Compound & Symmetry & System & Method & Result \\
\hline
kagome Fe3Sn2 & R-3m & - & r²SCAN+DMFT at 600 K with a fixed double counting & resistivity's change with a tenth of the assumed scattering rate 2 %; paramagnet's electronic thermal conductivity at 600 K by DMFT 7.3 W/(m K) \\
LiNi$_{7}$O$_{8}$ & P$\bar{1}$ & double counting: following, bands: r2scan, kelvin: 600 & r²SCAN+DMFT at 600 K with no U on the anions & resistivity's change with a tenth of the assumed scattering rate 5 %; paramagnet's power factor at 600 K by DMFT 8.1 μW/(cm K²); paramagnet's electronic thermal conductivity at 600 K by DMFT 2.4 W/(m K) \\